When HfO8Zr3 [Pm-3m] is calculated with GGA-PBEsol, the volume of the unit cell is 129.5 Å³, the number of formula units Z is 1 and the volume per atom is 10.79 Å³.
When PtS4Zr [C2/m] is calculated with r²SCAN+rVV10, the unit cell volume (12 atoms) is 252.9 Å³.
When Cl8H2Np [C2/m] is calculated with r²SCAN+rVV10, the volume of the unit cell is 553.5 Å³ and the number of atoms in the cell is 22.
We ran EAM (force field) on Au4W [I4/m] and found that its volume of the unit cell is 173.7 Å³ and its number of atoms in the cell is 10.
When IrNiSi2 [Pmc21] is calculated with r²SCAN-L, the cell volume V (Z = 2) is 106.5 Å³.
We ran r²SCAN+U on CrHfKO4 [Pm] and found that its unit cell volume is 104.2 Å³, its number of formula units Z is 1 and its volume per atom is 14.88 Å³.
We ran GGA-PBEsol on Sc4SiO8 [C2/m] and found that its cell volume is 291.3 Å³, its number of atoms in the cell is 26 and its volume per atom is 11.20 Å³.
We ran SCAN+rVV10 on AsS2 [P-3m1] and found that its unit-cell volume is 60.72 Å³ and its number of formula units Z is 1.
We ran vdW-DF-C09 on BiInSe2Te [R3m] and found that its volume of the unit cell (hexagonal axes, Z = 3) is 434.2 Å³ and its volume per atom is 28.95 Å³.
When Co4Fe2InSb [R-3m] is calculated with GGA-PBE, the unit cell volume (hexagonal axes) is 323.6 Å³ and the number of formula units Z is 3.
We ran r²SCAN on Ni2WAl [P-1] and found that its volume of the conventional unit cell (Z = 20) is 1004 Å³.
We ran SevenNet-l3i5 (machine-learned potential) on FeNiO2 [P4/mmm] and found that its conventional cell volume is 40.15 Å³ and its number of formula units Z is 1.
We ran PET-MAD-S 1.6 (machine-learned potential) on SnC3 [Imm2] and found that its unit-cell volume is 166.1 Å³, its number of atoms in the cell is 16 and its volume per atom is 10.38 Å³.
We ran r²SCAN+rVV10 on CaLu2S6Zr [C2/c] and found that its unit cell volume (40 atoms) is 974.4 Å³.
We ran r²SCAN+rVV10 on HfPd2S6 [P-3m1] and found that its volume of the unit cell (Z = 1) is 176.8 Å³.
When GdIO4 [Pca21] is calculated with r²SCAN+rVV10, the cell volume V (Z = 4) is 340.6 Å³ and the volume per atom is 14.19 Å³.